First-principles data

Cu4Ni2Sr (space group I4/mmm, #139) was studied in r2SCAN, where its states at the Fermi level equals 0.54 per eV per atom.
RhSc5 (20-1) (space group C2/m, #12) (top layer half a plane of Sc, then Sc and Sc) was studied in r2SCAN, where its tensile surface stress averaged over directions equals 0.9 N/m.